DFT results

Within r²SCAN, PbMg2HgTe4 (P2/m) is found to have an average distance d_avg from Mg to the 6 nearest atoms of 3.007 angstrom.